First-principles data

Formula	Symmetry	Case	Functional	Position of the highest filled 4f level by r2SCAN+U [eV]	Position of the lowest empty 4f level by r2SCAN+U [eV]
SrCaSmBiO₆	P-1	U: 5, valence: 3	r2SCAN+U, with Sm³⁺ and U = 5 eV	-2.4	3.7